Calculated properties

lanthanum palladium zinc silicide (LaPdZnSi$_2$) in I$\bar{4}$m2, (114) surface plane
functional: DFT (r2SCAN)
surface energy σ: 1.4 J m⁻²